Simulation summary

According to r²SCAN+U, V3Ni2BiNa2O12 (001) in #142 (remark: may be polar) has a surface energy per unit area of 1.11 J/m2. At the r2SCAN level, Al2Rh4FeMg in #123 shows a modulus of rigidity of 110 GPa, a tensile modulus of 277 GPa, a lateral contraction ratio ν of 0.26, a volumetric mass density of 8.38 g/cm3, a bulk modulus −V(∂P/∂V) of 193 GPa and a universal anisotropy factor A_U of 0.02. At the r²SCAN+rVV10 level, RuPdSb in F-43m shows a cell volume per atom of 18.4 A^3/atom. At the HSE06 level, SrZn3Sn2 in C2/m shows a calculated band gap of 0.00 eV. At the r2SCAN level, ordered Cs0.25Rb0.25K0.5I in #10 shows a r²SCAN energy gap without spin-orbit interaction of 4.54 eV. According to vdW-DF3-opt1, MoTiGe4 in #22 has a cell volume per atom of 15.4 A^3/atom. At the r2SCAN level, Y2CrPt3Si4 in P-4m2 shows an average Bader charge of Y of 1.80 e, an average Bader charge of Cr of 0.63 e, an average Bader charge of Pt of -2.17 e and an average Bader charge of Si of 0.57 e. At the r2SCAN level, Rh6TiZr5 in #12 shows a spectral position of the reflectivity minimum of 420 nm and a R_min at the reflectivity dip of 45 %.